alpha-B; PET-MAD-S 1.6 (machine-learned potential); cell volume V (hexagonal axes, 36 atoms): 256.8 Å³
BaGa2Ge2 in P-3m1; r2SCAN; unit-cell volume: 124.2 Å³; number of atoms in the cell: 5